{"formula": "U2CoC2H", "sg": "Immm", "xc": "r2SCAN", "permittivity at 633 nm (ε1)": 4.8, "permittivity at 633 nm (ε2)": 15}
{"formula": "LaPt", "sg": "Pnma", "xc": "r2SCAN", "shear modulus [GPa]": 23.5, "Young's modulus [GPa]": 64.8, "Poisson ratio": 0.38, "density [g/cm³]": 11, "hydrostatic bulk modulus [GPa]": 89.6, "universal anisotropy index": 0.42}
{"formula": "HfZrAu", "sg": "P4/mmm", "xc": "r2SCAN", "field gradient's asymmetry (Hf)": 0.00, "field gradient Vzz (Zr) [×10²¹ V/m²]": 0.09, "field gradient's asymmetry (Zr)": 0.00}
{"formula": "Y4CN", "sg": "C2/m", "xc": "r2SCAN", "shear modulus [GPa]": 41, "Young's modulus [GPa]": 104}
{"formula": "LiIr2As", "sg": "Fm-3m", "xc": "PBEsol", "energy of formation [eV per atom]": -0.22}
{"formula": "IrSbTe", "sg": "P213", "xc": "r²SCAN+D4", "volume [Å³ per atom]": 22.1}
{"formula": "Ba5Sb2OSe", "sg": "P4/mmm", "xc": "PBEsol", "mean electron mass [electron masses]": 0.19}
{"formula": "LuAgTe2 (11-20) surface", "sg": "P-3m1", "case": "slab thickness = 10.6 Å", "xc": "LDA", "surface electron affinity [eV]": 4.44}
{"formula": "Y3MnCo8", "sg": "R3m", "xc": "r2SCAN", "log moment slope with log volume": 0.83, "hydrostatic bulk modulus [GPa]": 119}
{"formula": "Th6Mn23-type Lu6Fe23", "xc": "r²SCAN+rVV10", "largest atomic moment [μB]": 2.83, "magnetisation [T]": 1.50, "size of the spin polarisation at Fermi level [%]": 8, "lead of parallel spins over the best other order [meV per magnetic atom]": 59}
{"formula": "ordered MgTe0.5S0.5", "sg": "I-42d", "xc": "r²SCAN+rVV10", "distance to the next valence band [eV]": 0.10}
{"formula": "SrSb2O4", "sg": "C2/m", "case": "conduction-band electrons", "xc": "HSE06+SOC", "Seebeck coefficient at 300 K (doping 1e+18 per cm³) [μV/K]": -566, "Seebeck coefficient at 300 K (doping 1e+19 per cm³) [μV/K]": -370, "Seebeck coefficient at 300 K (doping 1e+20 per cm³) [μV/K]": -187, "Seebeck coefficient at 300 K (doping 1e+21 per cm³) [μV/K]": -81}